{"compound": "LaF2", "space_group": "P63/mmc", "method": "HSE06+D3", "largest local moment [μB]": 0.19, "spontaneous magnetization [T]": 0.00, "ferromagnetic stabilization energy relative to the lowest competing magnetic order [meV per magnetic atom]": -24}
{"compound": "RhPS4", "space_group": "P-1, No. 2", "system": "p-type transport", "method": "r2SCAN with spin–orbit coupling", "remark": "The undoped crystal's own electrons and holes change the coefficient by 10 μV/K or more up to 10¹⁸ per cm³ at 900 K, and the second set's often at heavier doping and lower temperature too. Those values hang on the gap, and on giving electrons and holes the same relaxation time. r2SCAN usually makes a gap too narrow. HSE06 gives these bands a gap of 2.11 eV", "thermopower S with 1e+18 carriers/cm³ at 900 K [μV/K]": 739, "thermopower S with 1e+19 carriers/cm³ at 900 K [μV/K]": 589, "thermopower S with 1e+20 carriers/cm³ at 900 K [μV/K]": 391, "thermopower S with 1e+21 carriers/cm³ at 900 K [μV/K]": 193}
{"compound": "Rb2TeSe4", "space_group": "C2/m, No. 12", "method": "r2SCAN+rVV10", "κL along a at 300 K (BTE, r2SCAN) [W m⁻¹ K⁻¹]": 1.02, "κph(300 K) parallel to b from the Peierls–Boltzmann equation at the r²SCAN level [W m⁻¹ K⁻¹]": 0.86, "lattice thermal conductivity κL in the c direction at 300 K from the phonon BTE with the r2SCAN functional [W m⁻¹ K⁻¹]": 1.35, "κ-weighted median phonon MFP (r2SCAN, BTE, 300 K) [nm]": 9.0, "lattice contribution to the thermal conductivity at 300 K (directional average, single isotope per element, r2SCAN + BTE) [W m⁻¹ K⁻¹]": 0.99, "fractional four-phonon contribution to the inverse lifetime of heat-carrying phonons at 300 K from Boltzmann transport theory at the r2SCAN level [%]": 10.7}
{"compound": "CaZn2P2", "space_group": "P-3m1", "method": "r2SCAN with spin–orbit coupling", "remark": "The undoped crystal's own electrons and holes change the coefficient by 10 μV/K or more up to 10¹⁸ per cm³ at 900 K, and the second set's often at heavier doping and lower temperature too. Those values hang on the gap, and on giving electrons and holes the same relaxation time. r2SCAN usually makes a gap too narrow. HSE06 gives these bands a gap of 1.51 eV", "Seebeck tensor component Saa at 600 K without doping [μV/K]": -260, "Seebeck tensor component Saa at 900 K without doping [μV/K]": -213, "Sc (undoped, 600 K) [μV/K]": 493, "Sc (undoped, 900 K) [μV/K]": 429}
{"compound": "Y3ZnAl2", "space_group": "P4/mmm", "system": "(103) surface, ending in Y3ZnAl2 over Y3ZnAl2", "method": "r2SCAN", "mean in-plane tensile surface stress [N/m]": 1.1}
{"compound": "BiOsCa2O6", "space_group": "R-3, No. 148", "system": "-3% biaxial strain parallel to (0001)", "method": "LDA", "magnetic moment [μ_B/atom]": 0.28}
{"compound": "Mo4HfSc", "space_group": "F-43m, No. 216", "method": "r2SCAN", "lattice parameter along the a axis [Å]": 7.555, "mass density [g/cm3]": 9.354, "average nearest-neighbor distance [Å]": 2.822, "shortest bond length from Sc to its first coordination sphere [Å]": 3.132, "maximum first-shell bond length around scandium [Å]": 3.271}
{"compound": "BiSb3Te6", "space_group": "R3m, No. 160", "method": "r2SCAN and r2SCAN+rVV10", "static εr": 131.0}
{"compound": "MnMo5", "space_group": "P4/mmm, No. 123", "method": "r2SCAN", "mass density [g/cm3]": 9.70, "energy above the lowest-energy combination of other phases [meV per atom]": 71, "E_coh per atom [eV/atom]": 5.16, "electronic DOS g(EF) [per eV per atom]": 0.64}
{"compound": "LiSi3As3", "space_group": "Pbam, No. 55", "method": "HSE06", "calculated direct band gap [eV]": 1.87}
{"compound": "AlH3", "space_group": "Cmcm, No. 63", "method": "r2SCAN", "high-frequency dielectric constant": 3.57, "ionic dielectric constant ε_ion": 4.93, "refractive index": 1.89, "Δn": 0.025, "below-bandgap Fresnel reflectance": 0.095, "high-frequency polarizability α∞ [Å³ per formula unit]": 4.30}
{"compound": "Co2O3H3Cl", "space_group": "C2/m, No. 12", "method": "r2SCAN+U", "NV (300 K) [cm^-3]": 4.4e+19, "valence-band separation Ev1 − Ev2 within the VBM spin channel [eV]": 0.30, "energy distance to the opposite-spin VBM [eV]": 0.40}
{"compound": "YMgPt6", "space_group": "P4/mmm", "method": "r2SCAN", "reflectivity at 450 nm [%]": 67, "reflectivity at 550 nm [%]": 58, "reflectivity at 633 nm [%]": 50, "reflectivity at 650 nm [%]": 50}
{"compound": "Zr3CoAl3Ge2", "space_group": "P-62m", "method": "r2SCAN", "modulus of the cobalt nuclear quadrupole coupling e²Qq/h [MHz]": 1.63, "highest Co NQR frequency [MHz]": 0.348, "electric field gradient Vzz at Al [×10²¹ V/m²]": -2.24, "electric field gradient asymmetry η at the aluminum nucleus": 0.28, "modulus of the aluminum nuclear quadrupole coupling e²Qq/h [MHz]": 7.94, "highest Al NQR frequency [MHz]": 2.34}
{"compound": "GeNb3C3Sn", "space_group": "Pmm2, No. 25", "method": "SCAN", "near-Fermi-level density of states (DOS, window half-width ≈ 0.2 eV) [states/eV per atom]": 0.463}
{"compound": "ordered Sc2Se0.5S2.5", "space_group": "C2/m, No. 12", "system": "missing scandium atom (v_Sc), 4i site at (0.49, 0, 0.73)", "method": "r2SCAN with HSE06 band edges", "remark": "further charges may be stable", "ZPL (h⁺ capture at q = -2) [eV]": 0.62, "classical activation energy for non-radiative capture of a hole by the defect with charge -2 [eV]": 0.00}
{"compound": "PuAgKTe3", "space_group": "Cmcm, No. 63", "method": "r2SCAN+rVV10", "electron effective mass along [001] [m₀]": 4.0, "a-axis electron effective mass [m₀]": 4.2}
{"compound": "La6Al2SiSe14", "space_group": "P3", "method": "r2SCAN+rVV10", "ΔE_hull [meV per atom]": 0.0, "E_coh per atom [eV/atom]": 5.14, "mass density [g/cm3]": 5.56}
{"compound": "SnAuYTe3", "space_group": "Cmcm, No. 63", "method": "r2SCAN+rVV10", "enthalpy of formation [eV/atom]": -0.74}
{"compound": "C16H20MnN2O18", "space_group": "P-1, No. 2", "method": "HSE06", "calculated energy gap [eV]": 2.05}
{"compound": "Sr2TaTiNi2As4", "space_group": "C222", "method": "r2SCAN", "polycrystalline shear wave velocity [km s⁻¹]": 2.075, "θD^el [K]": 253.0}
{"compound": "sillimanite (Al2SiO5)", "system": "silicon on the aluminum site (Si_Al), Wyckoff 4c, x = 0.15, y = 0.25, z = 0.36", "method": "r2SCAN with HSE06 band edges", "number of singly occupied orbitals in the +1 charge state": 0.00, "number of singly occupied orbitals in the 0 charge state": 1, "number of singly occupied orbitals in the -1 charge state": 0.00}
{"compound": "fluorite-type RaF2 (111)", "method": "r2SCAN", "surface energy γ [J/m^2]": 0.31}
{"compound": "CrCs2O4 (101)", "space_group": "Pnma, No. 62", "system": "terminated by O over O", "method": "r2SCAN", "E − E_VBM of occupied surface states [eV]": 0.62, "energy of the lowest unoccupied surface state below the CBM [eV]": 0.13, "mean in-plane tensile surface stress [N/m]": 0.0}
{"compound": "HfVAt6", "space_group": "P-31m", "method": "r2SCAN+rVV10", "valence-band separation Ev1 − Ev2 within the VBM spin channel [eV]": 0.00}
{"compound": "GaRhNbLi", "space_group": "F-43m, No. 216", "method": "PBEsol", "remark": "doubtful", "average ε∞": 25.88, "zero-frequency electronic refractive index (directional average)": 5.087}
{"compound": "NbTaCa2O7", "space_group": "Cm, No. 8", "method": "PBEsol", "remark": "doubtful", "CBM effective mass [m₀]": 2.73}
{"compound": "GaCa3Na3P4 (10-10)", "space_group": "P6_3mc, No. 186", "system": "terminated by Ca over 2 Na, from the bulk band edges", "method": "HSE06", "surface ionization energy [eV]": 2.66}
{"compound": "LiMoP2O7", "space_group": "P21", "method": "r2SCAN+U shifted to the HSE06 gap", "direct optical absorption onset E_onset at 1 μm⁻¹ [eV]": 4.51, "calculated blueshift of the absorption onset from the bandgap [eV]": 0.65, "direct optical absorption onset E_onset at 10 μm⁻¹ [eV]": 6.40, "absorption coefficient at 589 nm from direct transitions [per μm]": 0.00, "photovoltaic efficiency limit of a 0.5 μm film from direct optical transitions [%]": 0.0}
{"compound": "MgGeTeO6", "space_group": "P4_2nm, No. 102", "method": "r2SCAN", "bulk modulus [GPa]": 198}
{"compound": "cubic lanthanum monoselenide (100)/cubic germanium telluride (100)", "method": "r2SCAN+rVV10", "remark": "this method failed a lab check: work of separation", "work of separation [J/m^2]": 1.23}
{"compound": "amorphous Ge–Te–Se (30 at.% Ge, 43 at.% Te and 27 at.% Se)", "method": "r2SCAN+rVV10", "remark": "a learned potential made the glass", "ρ [g/cm3]": 4.972, "Young's modulus [GPa]": 19.274, "CN_avg": 2.660, "mean nearest-neighbour bond distance [Å]": 2.556, "ΔE_form [eV/atom]": -0.039}